hybrid DFT (HSE06) gives orthorhombic Zn2TiSe2S2 (#42) a computed band gap of 1.89 eV. r2SCAN+rVV10 predicts that Na6Si2Se7 (C2/c) has a computed band gap of 2.86 eV. Experimentally, NbSi2 (P6222) has a band gap of 0 eV (a metal, no gap). hybrid DFT (HSE06) predicts that orthorhombic niobium disilicide (NbSi2) (#63) has a computed band gap of 0.00 eV. hybrid DFT (HSE06) gives orthorhombic Sr2MgCrN4 (#59) a computed band gap of 1.97 eV. hybrid DFT (HSE06) predicts that hexagonal KIF2 (#194) (+1.5% biaxial strain in the (10-10) plane) has a computed band gap of 2.99 eV. HSE12s gives rhombohedral ScPd2Ga4 (#166) (+2% uniaxial strain along [11-20]) a computed band gap of 0.00 eV. DFT (r2SCAN) predicts that trigonal LaMgNi2Ga2 (#164) has a computed band gap of 0.00 eV. DFT (r2SCAN) gives Mg2MnGaN4 (Pmn21) a computed band gap of 0.52 eV. hybrid DFT (HSE06) gives monoclinic Nb3CS3 (#11) a computed band gap of 0.00 eV. hybrid DFT (HSE06) predicts that cubic AlMo4Te4Se4 (#216) has a computed band gap of 0.87 eV. hybrid DFT (HSE06) gives monoclinic Tl2SrCeS4 (#10) a computed band gap of 1.05 eV. hybrid DFT (HSE06) predicts that rhombohedral LuUO4 (#166) has a computed band gap of 2.69 eV.